We ran r2SCAN+rVV10 on lanthanum fluoroselenide (LaSeF) [#62] and found that its constant-volume heat capacity at 50 K is 26.1 J/(mol K), its constant-volume heat capacity at 100 K is 49.2 J/(mol K), its constant-volume heat capacity at 200 K is 65.4 J/(mol K), its constant-volume heat capacity at 298 K is 70.2 J/(mol K), its constant-volume heat capacity at 600 K is 73.5 J/(mol K) and its constant-volume heat capacity at 1000 K is 74.4 J/(mol K).

We ran r2SCAN+U on Cs₂MnP₂O₇ [#62] and found that its constant-volume heat capacity at 50 K is 72 J/(mol K), its constant-volume heat capacity at 100 K is 120 J/(mol K), its constant-volume heat capacity at 200 K is 178 J/(mol K), its constant-volume heat capacity at 298 K is 212 J/(mol K), its constant-volume heat capacity at 600 K is 264 J/(mol K) and its constant-volume heat capacity at 1000 K is 284 J/(mol K).

When TbMoO₄F [#14] is calculated with DFT (r2SCAN), the constant-volume heat capacity at 50 K is 26.6 J/(mol K), the constant-volume heat capacity at 100 K is 65.8 J/(mol K), the constant-volume heat capacity at 200 K is 111.3 J/(mol K), the constant-volume heat capacity at 298 K is 133.7 J/(mol K), the constant-volume heat capacity at 600 K is 160.3 J/(mol K) and the constant-volume heat capacity at 1000 K is 168.7 J/(mol K).

We ran r2SCAN+rVV10 on ordered Sr₀.₂₅Ca₀.₇₅Te [#65] and found that its constant-volume heat capacity at 50 K is 22.4 J/(mol K), its constant-volume heat capacity at 100 K is 38.8 J/(mol K), its constant-volume heat capacity at 200 K is 46.6 J/(mol K), its constant-volume heat capacity at 298 K is 48.4 J/(mol K), its constant-volume heat capacity at 600 K is 49.6 J/(mol K) and its constant-volume heat capacity at 1000 K is 49.8 J/(mol K).

When Sr₂PtN₂ [#139] is calculated with DFT (r2SCAN), the constant-volume heat capacity at 50 K is 34.5 J/(mol K), the constant-volume heat capacity at 100 K is 68.5 J/(mol K), the constant-volume heat capacity at 200 K is 96.5 J/(mol K), the constant-volume heat capacity at 298 K is 108.0 J/(mol K), the constant-volume heat capacity at 600 K is 119.5 J/(mol K) and the constant-volume heat capacity at 1000 K is 122.5 J/(mol K).

When Zn₂AlAsO₆ [#15] is calculated with DFT (r2SCAN), the constant-volume heat capacity at 50 K is 20 J/(mol K), the constant-volume heat capacity at 100 K is 61 J/(mol K), the constant-volume heat capacity at 200 K is 132 J/(mol K), the constant-volume heat capacity at 298 K is 177 J/(mol K), the constant-volume heat capacity at 600 K is 226 J/(mol K) and the constant-volume heat capacity at 1000 K is 240 J/(mol K).

We ran r2SCAN+U on Ba2YWO6 [P42/m] and found that its constant-volume heat capacity at 50 K is 53 J/(mol K), its constant-volume heat capacity at 100 K is 114 J/(mol K), its constant-volume heat capacity at 200 K is 178 J/(mol K), its constant-volume heat capacity at 298 K is 208 J/(mol K), its constant-volume heat capacity at 600 K is 237 J/(mol K) and its constant-volume heat capacity at 1000 K is 245 J/(mol K).

We ran r2SCAN+U on MgMn₂(BO₃)₂ [#148] and found that its constant-volume heat capacity at 50 K is 21 J/(mol K), its constant-volume heat capacity at 100 K is 70 J/(mol K), its constant-volume heat capacity at 200 K is 140 J/(mol K), its constant-volume heat capacity at 298 K is 180 J/(mol K), its constant-volume heat capacity at 600 K is 236 J/(mol K) and its constant-volume heat capacity at 1000 K is 258 J/(mol K).

When Ac2NI2Cl [Ibam] is calculated with r2SCAN+rVV10, the constant-volume heat capacity at 50 K is 69.0 J/(mol K), the constant-volume heat capacity at 100 K is 105.0 J/(mol K), the constant-volume heat capacity at 200 K is 130.2 J/(mol K), the constant-volume heat capacity at 298 K is 139.8 J/(mol K), the constant-volume heat capacity at 600 K is 147.0 J/(mol K) and the constant-volume heat capacity at 1000 K is 148.8 J/(mol K).

When VSe₄ [#15] is calculated with r2SCAN+rVV10, the constant-volume heat capacity at 50 K is 42.0 J/(mol K), the constant-volume heat capacity at 100 K is 78.5 J/(mol K), the constant-volume heat capacity at 200 K is 107.5 J/(mol K), the constant-volume heat capacity at 298 K is 116.0 J/(mol K), the constant-volume heat capacity at 600 K is 122.5 J/(mol K) and the constant-volume heat capacity at 1000 K is 124.0 J/(mol K).

We ran DFT (r2SCAN) on CuScF5 [C2/c] and found that its constant-volume heat capacity at 50 K is 27.3 J/(mol K), its constant-volume heat capacity at 100 K is 70.7 J/(mol K), its constant-volume heat capacity at 200 K is 123.2 J/(mol K), its constant-volume heat capacity at 298 K is 146.3 J/(mol K), its constant-volume heat capacity at 600 K is 166.6 J/(mol K) and its constant-volume heat capacity at 1000 K is 171.5 J/(mol K).

We ran r2SCAN+rVV10 on SnO₂Se₂Cl₈ [#15] and found that its constant-volume heat capacity at 50 K is 113 J/(mol K), its constant-volume heat capacity at 100 K is 190 J/(mol K), its constant-volume heat capacity at 200 K is 260 J/(mol K), its constant-volume heat capacity at 298 K is 287 J/(mol K), its constant-volume heat capacity at 600 K is 313 J/(mol K) and its constant-volume heat capacity at 1000 K is 320 J/(mol K).

When Mn3PS8 [R-3m] is calculated with r2SCAN+rVV10, the constant-volume heat capacity at 50 K is 31 J/(mol K), the constant-volume heat capacity at 100 K is 112 J/(mol K), the constant-volume heat capacity at 200 K is 221 J/(mol K), the constant-volume heat capacity at 298 K is 259 J/(mol K), the constant-volume heat capacity at 600 K is 289 J/(mol K) and the constant-volume heat capacity at 1000 K is 295 J/(mol K).

When AgZnInTe₃ [#8] is calculated with r2SCAN+rVV10, the constant-volume heat capacity at 50 K is 74.4 J/(mol K), the constant-volume heat capacity at 100 K is 118.2 J/(mol K), the constant-volume heat capacity at 200 K is 140.4 J/(mol K), the constant-volume heat capacity at 298 K is 145.2 J/(mol K), the constant-volume heat capacity at 600 K is 148.8 J/(mol K) and the constant-volume heat capacity at 1000 K is 149.4 J/(mol K).

When Eu5Ru2O12 [C2/m] is calculated with DFT (r2SCAN), the constant-volume heat capacity at 50 K is 63 J/(mol K), the constant-volume heat capacity at 100 K is 165 J/(mol K), the constant-volume heat capacity at 200 K is 312 J/(mol K), the constant-volume heat capacity at 298 K is 382 J/(mol K), the constant-volume heat capacity at 600 K is 446 J/(mol K) and the constant-volume heat capacity at 1000 K is 464 J/(mol K).

When La₃(BO₃)S₃ [#2] is calculated with DFT (r2SCAN), the constant-volume heat capacity at 50 K is 49 J/(mol K), the constant-volume heat capacity at 100 K is 117 J/(mol K), the constant-volume heat capacity at 200 K is 176 J/(mol K), the constant-volume heat capacity at 298 K is 201 J/(mol K), the constant-volume heat capacity at 600 K is 230 J/(mol K) and the constant-volume heat capacity at 1000 K is 241 J/(mol K).

When AgCrO₂F₂ [#11] is calculated with r2SCAN+U, the constant-volume heat capacity at 50 K is 28.2 J/(mol K), the constant-volume heat capacity at 100 K is 61.2 J/(mol K), the constant-volume heat capacity at 200 K is 102.0 J/(mol K), the constant-volume heat capacity at 298 K is 121.8 J/(mol K), the constant-volume heat capacity at 600 K is 141.0 J/(mol K) and the constant-volume heat capacity at 1000 K is 146.4 J/(mol K).

We ran DFT (r2SCAN) on lanthanum yttrium sulfide (LaYS₃) [#11] and found that its constant-volume heat capacity at 50 K is 30.5 J/(mol K), its constant-volume heat capacity at 100 K is 73.0 J/(mol K), its constant-volume heat capacity at 200 K is 106.5 J/(mol K), its constant-volume heat capacity at 298 K is 116.0 J/(mol K), its constant-volume heat capacity at 600 K is 122.5 J/(mol K) and its constant-volume heat capacity at 1000 K is 124.0 J/(mol K).

When Na₆MnS₄ [#186] is calculated with DFT (r2SCAN), the constant-volume heat capacity at 50 K is 73 J/(mol K), the constant-volume heat capacity at 100 K is 170 J/(mol K), the constant-volume heat capacity at 200 K is 239 J/(mol K), the constant-volume heat capacity at 298 K is 257 J/(mol K), the constant-volume heat capacity at 600 K is 270 J/(mol K) and the constant-volume heat capacity at 1000 K is 273 J/(mol K).

When BeCdSi₂P₄ [#82] is calculated with DFT (r2SCAN), the constant-volume heat capacity at 50 K is 26.4 J/(mol K), the constant-volume heat capacity at 100 K is 66.4 J/(mol K), the constant-volume heat capacity at 200 K is 130.4 J/(mol K), the constant-volume heat capacity at 298 K is 161.6 J/(mol K), the constant-volume heat capacity at 600 K is 188.8 J/(mol K) and the constant-volume heat capacity at 1000 K is 195.2 J/(mol K).

We ran DFT (r2SCAN) on Ca₂AuAs [#225] and found that its constant-volume heat capacity at 50 K is 46.4 J/(mol K), its constant-volume heat capacity at 100 K is 76.8 J/(mol K), its constant-volume heat capacity at 200 K is 92.8 J/(mol K), its constant-volume heat capacity at 298 K is 96.4 J/(mol K), its constant-volume heat capacity at 600 K is 98.8 J/(mol K) and its constant-volume heat capacity at 1000 K is 99.6 J/(mol K).

We ran DFT (r2SCAN) on Si3As4 [P-43m] and found that its constant-volume heat capacity at 50 K is 38.5 J/(mol K), its constant-volume heat capacity at 100 K is 84.7 J/(mol K), its constant-volume heat capacity at 200 K is 135.1 J/(mol K), its constant-volume heat capacity at 298 K is 154.0 J/(mol K), its constant-volume heat capacity at 600 K is 168.7 J/(mol K) and its constant-volume heat capacity at 1000 K is 172.2 J/(mol K).

When Mg₃SeS₂ [#71] is calculated with DFT (r2SCAN), the constant-volume heat capacity at 50 K is 24.6 J/(mol K), the constant-volume heat capacity at 100 K is 78.0 J/(mol K), the constant-volume heat capacity at 200 K is 124.2 J/(mol K), the constant-volume heat capacity at 298 K is 136.8 J/(mol K), the constant-volume heat capacity at 600 K is 146.4 J/(mol K) and the constant-volume heat capacity at 1000 K is 148.2 J/(mol K).

When selenate jarosite KFe₃(SeO₄)₂(OH)₆ is calculated with r2SCAN+U, the constant-volume heat capacity at 50 K is 65 J/(mol K), the constant-volume heat capacity at 100 K is 172 J/(mol K), the constant-volume heat capacity at 200 K is 322 J/(mol K), the constant-volume heat capacity at 298 K is 413 J/(mol K), the constant-volume heat capacity at 600 K is 533 J/(mol K) and the constant-volume heat capacity at 1000 K is 580 J/(mol K).